DFT results

Formula  Space group  Method  Remark  Result
orthorhombic GeLi<sub>2</sub>Te<sub>3</sub>  Imm2, no. 44  SCAN0  -  volume of the unit cell (12 atoms) 357.8 Å³; volume per atom 29.81 Å³
trigonal AlLaO<sub>6</sub>Y<sub>2</sub>  P3m1, no. 156  SevenNet-l3i5 (machine-learned potential)  -  unit-cell volume 133.7 Å³; number of atoms in the cell 10
cubic HgZr<sub>3</sub>  Pm-3m, no. 221  DFT (r2SCAN)  -  cell volume V (Z = 1) 86.92 Å³
orthorhombic CN<sub>2</sub>Nb<sub>2</sub>Ta  Imm2, no. 44  DFT (PBEsol)  -  unit cell volume (12 atoms) 128.7 Å³
Ti2IrGa3  P63/mmc  DFT (r2SCAN)  -  unit cell volume (Z = 2) 185.4 Å³
Na3AuI4  R-3m  PBE+D3(BJ)  -  volume of the unit cell (hexagonal axes) 745.9 Å³; number of formula units Z 3
MnP-type palladium monogermanide  Pnma, no. 62  rev-vdW-DF2  -  cell volume V 130.4 Å³; number of atoms in the cell 8
triclinic Fe<sub>4</sub>O<sub>11</sub>P<sub>2</sub>  P-1, no. 2  SevenNet-l3i5 (machine-learned potential)  not the ground state  volume of the conventional unit cell 188.5 Å³; number of atoms in the cell 17
tetragonal BiHgLaO  P4/nmm, no. 129  DFT (LDA)  -  unit cell volume (Z = 2) 182.9 Å³
monoclinic CuO<sub>6</sub>Si<sub>2</sub>Zn  C2/c, no. 15  r2SCAN+U  -  unit-cell volume 442.4 Å³; number of formula units Z 4; volume per atom 11.06 Å³
monoclinic Mn<sub>5</sub>O<sub>8</sub>V  C2/m, no. 12  r2SCAN+U  -  unit cell volume (Z = 4) 648.5 Å³
tetragonal Ba<sub>5</sub>S<sub>4</sub>Te  I4/m, no. 87  r2SCAN+rVV10  -  unit-cell volume 696.2 Å³; number of formula units Z 2
CePbIn2O6  R32  DFT (PBE)  -  volume of the unit cell (hexagonal axes) 432.9 Å³; number of atoms in the cell 30; volume per atom 14.43 Å³
wurtzite beryllium sulfide  P6<sub>3</sub>mc, no. 186  MACE-MPA-0 (machine-learned potential)  -  unit cell volume 58.72 Å³; number of atoms in the cell 4
hexagonal Ge<sub>2</sub>Ir<sub>3</sub>SiV<sub>3</sub>  P-62m, no. 189  PET-OMat-S (machine-learned potential)  -  volume of the unit cell (Z = 1) 132.0 Å³; volume per atom 14.67 Å³
cubic ordered In<sub>0.25</sub>Al<sub>0.75</sub>As  P-43m, no. 215  DFT (r2SCAN)  -  unit cell volume 193.0 Å³; number of atoms in the cell 8
Sc5SiS4  I4/m  MACE-MPA-0 (machine-learned potential)  -  volume of the conventional unit cell (20 atoms) 362.5 Å³
tetragonal InLiMg<sub>2</sub>S<sub>4</sub>  I-4, no. 82  r2SCAN+rVV10  -  unit cell volume 359.4 Å³; number of formula units Z 2
orthorhombic LaO<sub>6</sub>Ru<sub>2</sub>Sr  Pmn2<sub>1</sub>, no. 31  DFT (r2SCAN)  -  unit-cell volume (Z = 2) 246.0 Å³
Rb3Ti8O17  Cm  DFT (r2SCAN)  -  conventional cell volume 737.0 Å³; number of formula units Z 2
xenotime-type scandium arsenate  -  DFT (r2SCAN)  -  unit cell volume (Z = 4) 279.4 Å³; volume per atom 11.64 Å³
tetragonal Al<sub>4</sub>InIr<sub>5</sub>  P4/mmm, no. 123  DFT (r2SCAN)  -  conventional cell volume 141.1 Å³; number of formula units Z 1
tetragonal lead(IV) sulfide  P4<sub>2</sub>/nmc, no. 137  LDA+SOC  -  conventional cell volume 146.7 Å³; number of formula units Z 2; volume per atom 24.45 Å³
cubic As<sub>6</sub>MgRu<sub>6</sub>Sc<sub>4</sub>  Im-3m, no. 229  DFT (r2SCAN)  -  conventional cell volume (Z = 2) 554.2 Å³; volume per atom 16.30 Å³
tetragonal ordered Mg<sub>0.25</sub>Zn<sub>0.25</sub>Cd<sub>0.25</sub>Hg<sub>0.25</sub>Te  I-4, no. 82  DFT (PBEsol)  -  unit cell volume (16 atoms) 518.4 Å³
C6H11I3N2O  P21/c  PET-OMat-S (machine-learned potential)  -  volume of the unit cell 1467 Å³; number of atoms in the cell 92
TaRu3Co2  P-6m2  r2SCAN+rVV10  -  unit cell volume 80.45 Å³; number of formula units Z 1
tetragonal Ni<sub>2</sub>RuSi<sub>3</sub>  P4/mmm, no. 123  HISS  -  volume of the conventional unit cell 67.12 Å³; number of formula units Z 1; volume per atom 11.19 Å³
InGaSb2  Pmm2  PET-OMAD-S (machine-learned potential)  -  unit cell volume 100.2 Å³; number of atoms in the cell 4; volume per atom 25.06 Å³
TiB  Pnma  DFT (r2SCAN)  -  volume of the unit cell (8 atoms) 85.01 Å³
tetragonal Ga<sub>2</sub>SiTe<sub>5</sub>  I-42d, no. 122  r2SCAN+rVV10  -  cell volume (Z = 8) 2008 Å³; volume per atom 31.38 Å³
tetragonal Mg<sub>2</sub>RhZr  P4mm, no. 99  DFT (r2SCAN)  -  unit cell volume (4 atoms) 77.81 Å³